Q: What does LAK give for MnBi2S4 (space group #166) (remark: another spin order may be lower)?
A: The net moment per formula unit is 5.00 μB.

Task: estimate the DFT-r2SCAN result for Ag3CuF5 (space group #127).
Answer: total magnetic moment 0.00 μB per formula unit

Q: What does r2SCAN+rVV10 give for NiSeI (space group #59)?
A: The net magnetic moment per formula unit is 0.00 μB.

Task: estimate the r2SCAN+U result for Rb2ScCrF6 (space group #225) (remark: the magnetic order is undecided).
Answer: net moment per formula unit 5.0 μB

Q: What does DFT-r2SCAN give for InHf2TaO8 (space group #15)?
A: The magnetic moment is 0.00 μB/formula unit.

Task: estimate the DFT-r2SCAN result for Hf2Nb5Ga3Al20 (space group #65).
Answer: total magnetic moment 0.00 μB/formula unit

Task: estimate the PBE+U result for Fe2NiF6 (space group P42/mnm).
Answer: total spin moment 0.00 μB/formula unit

Task: estimate the DFT-r2SCAN result for Yb3AlO (space group #221).
Answer: total magnetic moment 0.89 μB/formula unit

Q: What does DFT-r2SCAN give for Mg11Zn4TiS16 (space group #1) (remark: the magnetic order is undecided)?
A: The net moment is 2.00 μB/formula unit.

Q: What does DFT-r2SCAN give for Mn3Ge (space group #194)?
A: The total spin moment is 10.46 μB/formula unit.

Task: estimate the r2SCAN+U result for Li4PbCoO6 (space group #5).
Answer: magnetic moment 0.00 μB/formula unit

Q: What does r2SCAN+rVV10 give for KTh2Sb3 (space group #164)?
A: The net magnetic moment is 0.00 μB/formula unit.

Q: What does DFT-HSE06 give for PtCo3 (space group #44)?
A: The magnetic moment per formula unit is 6.38 μB.

Q: What does DFT-r2SCAN give for Ba4SnSb (space group #141)?
A: The magnetic moment is 0.95 μB per formula unit.

Task: estimate the r2SCANh result for NaAg7Ga8O16 (space group #12).
Answer: net moment per formula unit 0.00 μB

Task: estimate the r2SCAN+rVV10 result for Y4ScN5 (space group #12).
Answer: total magnetic moment 0.00 μB per formula unit

Task: estimate the DFT-r2SCAN result for Y2HgGe2 (space group #127).
Answer: total magnetic moment per formula unit 0.00 μB

Task: estimate the DFT-r2SCAN result for DyAgCu3Au (space group Cm) (remark: another spin order may be lower).
Answer: total magnetic moment 4.84 μB per formula unit

Task: estimate the DFT-r2SCAN result for La4Si3 (space group C2/c) (remark: the magnetic order is undecided).
Answer: total magnetic moment 2.78 μB/formula unit

Q: What does DFT-r2SCAN give for TlBa2Cd2V3O12 (space group #142)?
A: The magnetic moment is 0.00 μB per formula unit.

Task: estimate the DFT-r2SCAN result for MgTi (space group #67).
Answer: magnetic moment per formula unit 0.00 μB

Q: What does r2SCAN+rVV10 give for TiNiSb (space group #216)?
A: The net moment is 0.00 μB per formula unit.

Q: What does HISS give for MnCu4ZnIn2 (space group #123) (remark: another spin order may be lower)?
A: The magnetic moment is 4.38 μB per formula unit.

Q: What does DFT-r2SCAN give for CaPb2S3 (space group #164)?
A: The total magnetic moment is 0.00 μB per formula unit.

Q: What does r2SCAN+rVV10 give for MgCd2ZnSe4 (space group I-4)?
A: The net moment per formula unit is 0.00 μB.

Task: estimate the DFT-HSE06 result for GaAl2As3 (space group Cc).
Answer: total spin moment 0.00 μB per formula unit

Task: estimate the DFT-r2SCAN result for Ni3SnBiS2 (space group #166).
Answer: magnetic moment per formula unit 0.00 μB

Q: What does r2SCAN+rVV10 give for Nb2In2C (space group #164)?
A: The magnetic moment is 0.00 μB/formula unit.

Q: What does DFT-r2SCAN give for ZrRhAs (space group #216)?
A: The total spin moment per formula unit is 0.00 μB.

Q: What does DFT-r2SCAN give for CuMoO4 (space group #15)?
A: The magnetic moment per formula unit is 1.00 μB.

Q: What does r2SCAN+rVV10 give for K2WO4 (space group #12)?
A: The magnetic moment per formula unit is 0.00 μB.

Q: What does revTPSS give for Fe2As (space group #129) (remark: in its own antiferromagnetic order)?
A: The magnetic moment is 0.00 μB/formula unit.